{"formula": "AgZn3GaS5", "sg": "P1", "xc": "r2SCAN", "remark": "signs depend on the cell's orientation", "clamped-ion electro-optic coefficient r11 [pm/V]": 1.73, "clamped-ion electro-optic coefficient r21 [pm/V]": -0.63, "clamped-ion electro-optic coefficient r31 [pm/V]": -0.66, "clamped-ion electro-optic coefficient r53 [pm/V]": -0.65, "clamped-ion electro-optic coefficient r62 [pm/V]": -0.62, "clamped-ion electro-optic coefficient r22 [pm/V]": 0.21}
{"formula": "Zr4O5N2", "sg": "I4cm", "xc": "r2SCAN", "remark": "signs depend on the cell's orientation", "clamped-ion electro-optic coefficient r13 [pm/V]": -0.18, "clamped-ion electro-optic coefficient r33 [pm/V]": -0.28, "clamped-ion electro-optic coefficient r51 [pm/V]": -0.18}
{"formula": "calcium magnesium aluminum nitride CaMg2Al2N4", "sg": "Cm", "xc": "r2SCAN", "remark": "signs depend on the cell's orientation", "clamped-ion electro-optic coefficient r33 [pm/V]": -1.22, "clamped-ion electro-optic coefficient r51 [pm/V]": -0.61, "clamped-ion electro-optic coefficient r42 [pm/V]": 0.85, "clamped-ion electro-optic coefficient r13 [pm/V]": -0.61, "clamped-ion electro-optic coefficient r23 [pm/V]": 0.88, "clamped-ion electro-optic coefficient r11 [pm/V]": 0.10}
{"formula": "calcium zinc titanium oxide CaZn2Ti2O7", "sg": "Imm2", "xc": "r2SCAN", "remark": "signs depend on the cell's orientation", "clamped-ion electro-optic coefficient r51 [pm/V]": 2.02, "clamped-ion electro-optic coefficient r42 [pm/V]": 2.02, "clamped-ion electro-optic coefficient r13 [pm/V]": 1.70, "clamped-ion electro-optic coefficient r23 [pm/V]": 1.88, "clamped-ion electro-optic coefficient r33 [pm/V]": -0.82}
{"formula": "AlNb3(AsO4)6", "sg": "R3", "xc": "r2SCAN", "remark": "signs depend on the cell's orientation", "clamped-ion electro-optic coefficient r33 [pm/V]": 0.72, "clamped-ion electro-optic coefficient r11 [pm/V]": 0.36, "clamped-ion electro-optic coefficient r22 [pm/V]": -0.20, "clamped-ion electro-optic coefficient r41 [pm/V]": 0.00, "clamped-ion electro-optic coefficient r13 [pm/V]": -0.11, "clamped-ion electro-optic coefficient r51 [pm/V]": -0.11}
{"formula": "PN2H", "sg": "P2_12_12_1", "xc": "r2SCAN", "remark": "signs depend on the cell's orientation", "clamped-ion electro-optic coefficient r41 [pm/V]": 1.25, "clamped-ion electro-optic coefficient r63 [pm/V]": 1.17, "clamped-ion electro-optic coefficient r52 [pm/V]": 1.11}
{"formula": "BaSrBiSbO6", "sg": "R3", "xc": "r2SCAN", "remark": "signs depend on the cell's orientation", "clamped-ion electro-optic coefficient r33 [pm/V]": -0.40, "clamped-ion electro-optic coefficient r41 [pm/V]": 0.00, "clamped-ion electro-optic coefficient r22 [pm/V]": -0.19, "clamped-ion electro-optic coefficient r51 [pm/V]": -0.30, "clamped-ion electro-optic coefficient r11 [pm/V]": -0.04, "clamped-ion electro-optic coefficient r13 [pm/V]": -0.28}
{"formula": "epsilon-GaTe", "xc": "r²SCAN and r²SCAN+rVV10", "remark": "signs depend on the cell's orientation", "clamped-ion electro-optic coefficient r22 [pm/V]": 2.52}